Simulation summary

When TaSeS [P3m1] is calculated with r2SCAN+rVV10, the ΔEf is -1.0 eV per atom.

We ran hybrid DFT (HSE06) on TaBi2SbO8 [P-1] and found that its computed bandgap energy is 4.0 eV.